Simulation summary

rhombohedral YTlSe2 [R-3m] / r2SCAN+rVV10 / E_above_hull: 0.0 meV per atom / cohesive energy (E_coh): 4.63 eV atom⁻¹ / ρ: 6.56 g/cm3 / DFT+SOC formation energy: -1.569 eV atom⁻¹ [expt.: YTlSe2 (monoclinic): density 6.34 g/cm³ (X-ray)]
monoclinic Pu2RbF8 [C2/m] / DFT (r2SCAN) / E_above_hull: 0.0 meV per atom / cohesive energy (E_coh): 5.21 eV atom⁻¹ / ρ: 7.01 g/cm3 / DFT+SOC formation energy: -3.919 eV atom⁻¹
monoclinic Sc2CeCs2Se6 [C2/m] / r2SCAN+rVV10 / E_above_hull: 17 meV per atom / cohesive energy (E_coh): 4.65 eV atom⁻¹ / ρ: 4.55 g/cm3
orthorhombic PdCs2Br3F [Amm2] / r2SCAN+rVV10 / E_above_hull: 23 meV per atom / cohesive energy (E_coh): 3.24 eV atom⁻¹ / ρ: 4.38 g/cm3
tetragonal PuBa2SbO6 [I4/m] / DFT (r2SCAN) / E_above_hull: 19 meV per atom / cohesive energy (E_coh): 5.49 eV atom⁻¹ / ρ: 7.77 g/cm3 / DFT+SOC formation energy: -2.785 eV atom⁻¹
hexagonal Rh2Se3O9 [P6_3/m] / DFT (r2SCAN) / E_above_hull: 13 meV per atom / cohesive energy (E_coh): 3.93 eV atom⁻¹ / ρ: 4.88 g/cm3
triclinic C20H40Cl2CoN8O6 [P-1] / r2SCAN+rVV10 / E_above_hull: 134 meV per atom / cohesive energy (E_coh): 4.39 eV atom⁻¹ / ρ: 1.47 g/cm3
orthorhombic Rh2NiCs2Se4 [Fmmm] / r2SCAN+rVV10 / E_above_hull: 17 meV per atom / cohesive energy (E_coh): 3.96 eV atom⁻¹ / ρ: 5.76 g/cm3
monoclinic MnSe5 [P2/m] / r2SCAN+rVV10 / E_above_hull: 102 meV per atom / cohesive energy (E_coh): 3.07 eV atom⁻¹ / ρ: 5.50 g/cm3
PbNiPuO6 [P-31c] / r2SCAN+U / E_above_hull: 143 meV per atom / ρ: 8.87 g/cm3
triclinic Sn3MnCsO8 [P1] / r2SCAN+U / E_above_hull: 0.0 meV per atom / ρ: 6.28 g/cm3 / DFT+SOC formation energy: -1.958 eV atom⁻¹
monoclinic Ag2GeF6 [P2_1/c] / DFT (r2SCAN) / E_above_hull: 6 meV per atom / cohesive energy (E_coh): 3.70 eV atom⁻¹ / ρ: 5.22 g/cm3
BaCuSi2As3 [Pnma] / DFT (r2SCAN) / E_above_hull: 2 meV per atom / cohesive energy (E_coh): 3.92 eV atom⁻¹ / ρ: 4.94 g/cm3
trigonal AgRbGeF6 [P312] / DFT (r2SCAN) / E_above_hull: 23 meV per atom / cohesive energy (E_coh): 3.92 eV atom⁻¹ / ρ: 3.86 g/cm3
orthorhombic HgTl2NaCl5 [Cmc2_1] / r2SCAN+rVV10 / E_above_hull: 50 meV per atom / cohesive energy (E_coh): 2.73 eV atom⁻¹ / ρ: 5.50 g/cm3 / DFT+SOC formation energy: -1.222 eV atom⁻¹
monoclinic PuLiCl5 [C2/c] / r2SCAN+U / E_above_hull: 34 meV per atom / ρ: 3.30 g/cm3
monoclinic SnOHCl [C2/m] / r2SCAN+rVV10 / E_above_hull: 23 meV per atom / cohesive energy (E_coh): 3.71 eV atom⁻¹ / ρ: 4.16 g/cm3 / DFT+SOC formation energy: -1.213 eV atom⁻¹
monoclinic CsF4 [P2_1/c] / DFT (r2SCAN) / E_above_hull: 18 meV per atom / cohesive energy (E_coh): 2.10 eV atom⁻¹ / ρ: 3.41 g/cm3
Cs2Pt3Se4 [Fmmm] / r2SCAN+rVV10 / E_above_hull: 0.0 meV per atom / cohesive energy (E_coh): 4.23 eV atom⁻¹ / ρ: 7.56 g/cm3 / DFT+SOC formation energy: -0.788 eV atom⁻¹
cubic AgIrEuH6 [F-43m] / DFT (r2SCAN) / E_above_hull: 0.0 meV per atom / cohesive energy (E_coh): 3.32 eV atom⁻¹ / ρ: 8.09 g/cm3 / DFT+SOC formation energy: -0.412 eV atom⁻¹
triclinic ZrFeF6 [P-1] / r2SCAN+U / E_above_hull: 20 meV per atom / ρ: 3.49 g/cm3
K3Ti2TaO8 [P-3m1] / DFT (r2SCAN) / E_above_hull: 52 meV per atom / cohesive energy (E_coh): 5.91 eV atom⁻¹ / ρ: 4.00 g/cm3 / DFT+SOC formation energy: -2.866 eV atom⁻¹
monoclinic PaAg2Cs2Se4 [C2/m] / r2SCAN+rVV10 / E_above_hull: 0.0 meV per atom / cohesive energy (E_coh): 4.05 eV atom⁻¹ / ρ: 6.34 g/cm3 / DFT+SOC formation energy: -1.206 eV atom⁻¹
monoclinic C11H10N2O [Cc] / r2SCAN+rVV10 / E_above_hull: 262 meV per atom / cohesive energy (E_coh): 5.05 eV atom⁻¹ / ρ: 1.49 g/cm3